{"formula": "orthorhombic Ta2Pd3Se8 (tantalum palladium selenide)", "sg": "Pbam", "xc": "r²SCAN", "electron m* (∥ c) [m₀]": 0.31, "electron effective mass along the a axis [m₀]": 0.62, "electron effective mass along [010] [m₀]": 2.3}
{"formula": "monoclinic InV(PO4)2", "sg": "C2/m", "xc": "r2SCAN+U", "electron effective mass at 4° from the normal to the bc plane [m₀]": 39}
{"formula": "Sm(NH2SO3)3·H2O", "sg": "P-1", "xc": "r2SCAN+rVV10", "electron m* at 5° relative to the a axis [m₀]": 1.6, "electron effective mass along a direction 6° from [001] [m₀]": 2.8, "me* at 5° from the (010) plane normal [m₀]": 4.0}
{"formula": "hexagonal GaAmO3 (gallium americium oxide)", "sg": "P63/mmc", "xc": "r²SCAN", "electron effective mass in the ab plane [m₀]": 0.36, "electron m* (∥ c) [m₀]": 0.89}
{"formula": "monoclinic Rb2N2Te", "sg": "C2/c", "xc": "r2SCAN+rVV10", "electron effective mass along [010] [m₀]": 1.6, "electron effective mass at 17° from the normal to the bc plane [m₀]": 1.6, "electron effective mass along a direction 17° from [001] [m₀]": 1.8}
{"formula": "C22H27Cl2NSn", "sg": "C2", "xc": "r2SCAN+rVV10", "electron effective mass along a direction 2° from [001] [m₀]": 2.1, "electron effective mass at 2° from the normal to the bc plane [m₀]": 22, "electron effective mass along [010] [m₀]": 31}
{"formula": "monoclinic CaGa2As2 (calcium gallium arsenide)", "sg": "P2/m", "xc": "r²SCAN", "electron effective mass along [010] [m₀]": 0.17, "electron effective mass at 13° from the normal to the bc plane [m₀]": 0.23, "electron effective mass along a direction 13° from [001] [m₀]": 0.39}
{"formula": "NiGa2Se4", "sg": "P1", "xc": "r²SCAN", "me* at 18° from the (010) plane normal [m₀]": 5.8, "electron effective mass along a direction 11° from [111] [m₀]": 7.2, "electron effective mass at 24° from the normal to the bc plane [m₀]": 14}
{"formula": "monoclinic K2CoP4O12", "sg": "Cc", "xc": "r2SCAN+U", "electron m* (∥ c) [m₀]": 31}
{"formula": "triclinic Na4CoO4 (sodium cobalt oxide)", "sg": "P-1", "xc": "r2SCAN+U", "electron m* at 30° relative to the a axis [m₀]": 25}
{"formula": "monoclinic Sm5Ir2O12 (samarium iridium oxide)", "sg": "C2/m", "xc": "r²SCAN", "electron m* at 2° relative to the a axis [m₀]": 20, "electron effective mass along [010] [m₀]": 47}
{"formula": "monoclinic TmPaS4 (thulium protactinium sulfide)", "sg": "P2/m", "xc": "r2SCAN+rVV10", "electron effective mass along [010] [m₀]": 3.1, "electron effective mass at 14° from the normal to the bc plane [m₀]": 5.3, "electron effective mass along a direction 14° from [001] [m₀]": 15}
{"formula": "monoclinic Bi2Cu(SeO3)4", "sg": "P21/c", "xc": "r²SCAN", "electron m* (∥ c) [m₀]": 5.1, "electron effective mass along [010] [m₀]": 6.1}
{"formula": "rhombohedral Li4Pt3O8 (lithium platinum oxide)", "sg": "R-3m", "xc": "r²SCAN", "electron effective mass in the ab plane [m₀]": 1.2, "electron m* (∥ c) [m₀]": 1.4}
{"formula": "orthorhombic PbB2S4", "sg": "Cccm", "xc": "r²SCAN", "electron m* (∥ c) [m₀]": 0.63, "electron effective mass along the a axis [m₀]": 1.2, "electron effective mass along [010] [m₀]": 2.1}
{"formula": "SrFeSbO5", "sg": "C2/c", "xc": "r2SCAN+U", "electron effective mass along a direction 2° from [001] [m₀]": 1.3, "electron effective mass at 2° from the normal to the bc plane [m₀]": 2.3, "electron effective mass along [010] [m₀]": 26}
{"formula": "triclinic C26H10F8", "sg": "P-1", "xc": "r2SCAN+rVV10", "electron effective mass along a direction 12° from [001] [m₀]": 1.9, "me* at 16° from the (010) plane normal [m₀]": 5.9, "electron m* at 16° relative to the a axis [m₀]": 31}
{"formula": "orthorhombic YClF2", "sg": "Cmcm", "xc": "r²SCAN", "electron effective mass along the a axis [m₀]": 0.71, "electron effective mass along [010] [m₀]": 0.97, "electron m* (∥ c) [m₀]": 1.9}
{"formula": "triclinic NH4Ge3O4(BO4)", "sg": "P-1", "xc": "r²SCAN", "electron effective mass at 22° from the normal to the bc plane [m₀]": 0.47, "electron effective mass along a direction 7° from [011] [m₀]": 0.52, "electron effective mass along a direction 11° from [11−1] [m₀]": 0.54}
{"formula": "tetragonal Ga2TeSe4", "sg": "I4/m", "xc": "r2SCAN+rVV10", "electron effective mass in the ab plane [m₀]": 0.25, "electron m* (∥ c) [m₀]": 0.39}
{"formula": "Cu2InAlSeS3", "sg": "P1", "xc": "r²SCAN", "effective electron mass along a direction 20° from [010] [m₀]": 0.18, "electron m* at 24° relative to the a axis [m₀]": 0.19, "electron m* at 17° relative to the a–b plane normal [m₀]": 0.21}
{"formula": "monoclinic C12H6N4", "sg": "P21/c", "xc": "r2SCAN+rVV10", "effective mass of electrons normal to the (100) plane [m₀]": 4.3, "electron effective mass along [010] [m₀]": 8.5, "electron m* (∥ c) [m₀]": 12}
{"formula": "monoclinic PdGeSeS2", "sg": "C2/m", "xc": "r2SCAN+rVV10", "electron effective mass along [010] [m₀]": 0.31, "electron m* at 3° relative to the a–b plane normal [m₀]": 0.37, "electron m* at 3° relative to the a axis [m₀]": 1.7}
{"formula": "monoclinic SrFe2(SeO3)4", "sg": "P2/m", "xc": "r2SCAN+U", "electron effective mass along [10−1] [m₀]": 24, "electron effective mass along [101] [m₀]": 32, "electron effective mass along [010] [m₀]": 36}
{"formula": "tetragonal LiCuIn2Se4 (lithium copper indium selenide)", "sg": "I-4", "xc": "r2SCAN+rVV10", "electron effective mass in the ab plane [m₀]": 0.13, "electron m* (∥ c) [m₀]": 0.15}
{"formula": "CsIn2PuI6", "sg": "P1", "xc": "r2SCAN+rVV10", "electron effective mass along the a axis [m₀]": 38}
{"formula": "monoclinic Rb5P4 (rubidium phosphide)", "sg": "C2/m", "xc": "r2SCAN+rVV10", "electron effective mass along a direction 10° from [001] [m₀]": 1.2, "electron effective mass along [010] [m₀]": 1.6, "electron effective mass at 10° from the normal to the bc plane [m₀]": 4.1}
{"formula": "triclinic MgV5O10 (magnesium vanadium oxide)", "sg": "P1", "xc": "r2SCAN+U", "electron effective mass along a direction 10° from [1−10] [m₀]": 2.1, "electron effective mass along a direction 17° from [001] [m₀]": 4.6, "electron effective mass along a direction 21° from [110] [m₀]": 42}
{"formula": "orthorhombic Sr4FeRuO8 (strontium iron ruthenium oxide)", "sg": "Cmmm", "xc": "r2SCAN+U", "electron m* (∥ c) [m₀]": 0.81}
{"formula": "KNa2P", "sg": "Pmmn", "xc": "r2SCAN+rVV10", "electron m* (∥ c) [m₀]": 0.15, "electron effective mass along the a axis [m₀]": 0.17, "electron effective mass along [010] [m₀]": 0.17}
{"formula": "RbUOSe2", "sg": "P21/m", "xc": "r2SCAN+rVV10", "electron effective mass along [010] [m₀]": 8.1}
{"formula": "triclinic C10H24Br3HgN", "sg": "P-1", "xc": "r2SCAN+rVV10", "electron effective mass along a direction 6° from [101] [m₀]": 0.66, "electron effective mass along a direction 20° from [10−1] [m₀]": 1.9, "me* at 9° from the (010) plane normal [m₀]": 5.0}